monoclinic Bi2SnAu2 in P2_1/m, monoclinic by MACE-MPA-0 (machine-learned potential) → volume per atom 27.4 Å3/atom
rhombohedral CaBa6 in R-3m, rhombohedral by r²SCAN → cohesive energy 2.04 eV per atom, ρ 3.31 g cm⁻³
triclinic ZrAg2Rb2SeS3 in P1, triclinic by r2SCAN+rVV10 → hole mass 14° off [110] 0.59 m_e, hole mass 14° off [1−10] 0.71 m_e, hole effective mass perpendicular to the ab plane 12 m_e
CaIn2Ga2 in P-3m1 by PET-OMAD-S (machine-learned potential) → enthalpy of formation -0.23 eV per atom
SrMg2Y in Fm-3m by LDA (remark: without LO-TO splitting) → highest phonon wavenumber at q = 0 (without LO–TO splitting) 204 cm⁻¹
half-Heusler RuVSb by r2SCAN+rVV10 → magnetic moment 0.00 μB/atom
orthorhombic ordered Hf1.5Zr0.5Ni in Cmcm, orthorhombic by r²SCAN → density of states at the Fermi energy including spin-orbit interaction 0.70 per eV per atom, E_coh with spin-orbit coupling 5.79 eV per atom
tetragonal Ag4TeO5 (110) surface in I-4m2, tetragonal by r²SCAN → specific surface energy 0.64 J m⁻²
trigonal SnIn3Cu8 in P3m1, trigonal by r²SCAN → unscreened Drude ħω_p 6.27 eV, minimum unscreened plasma energy over polarizations 5.63 eV, lowest bulk plasmon energy 13.60 eV, LSPR quality factor −ε′/ε″ (λ = 633 nm) 0.96, percentage of solar radiation absorbed by an opaque slab 24 %, light transmittance τ_v of a 10 nm layer 19 %
orthorhombic IrMgSi2 in Cmcm, orthorhombic by r²SCAN → unscreened Drude ħω_p 4.66 eV, minimum unscreened plasma energy over polarizations 3.85 eV, lowest bulk plasmon energy 20.09 eV, percentage of solar radiation absorbed by an opaque slab 50 %, light transmittance τ_v of a 10 nm layer 34 %, width of the hyperbolic region 0.00 eV
hexagonal ErTlS2 in P6_3/mmc, hexagonal by HSE → mean density of states in a window of roughly ±0.2 eV centred on E_F 0.830 states/eV per atom, spin polarization near the Fermi level -94.72 %, largest single-site spin moment (m_max) 2.829 Bohr magnetons
tetragonal Pd7Ti in I4/mmm, tetragonal, ε_biax = -1.2% in the (100) plane by EAM (force field) (remark: without LO-TO splitting) → highest phonon wavenumber at q = 0 (without LO–TO splitting) 255 cm⁻¹